Calculated properties

intermetallic La3Mg3Pd2Au (space group P-62m, hexagonal) | DFT (r2SCAN) | 5d-projected electron count per Au site in the occupied bands 9.7 | centre of gravity of the occupied Au 5d states with respect to the Fermi energy -5.13 eV